With r2SCAN, we obtain for YAuGa3 (space group I4mm) a bare plasma frequency ωpl of 4.29 eV, a root-mean-square Fermi velocity of 8.98 ×10⁵ m/s, a ρ0λ product of 25.3 ×10⁻¹⁶ Ω m², a min. plasma freq. of 2.63 eV, a maximum Drude plasma frequency of 4.92 eV and a product of resistivity and electron mean free path along the most favourable axis of 19.6 ×10⁻¹⁶ Ω m².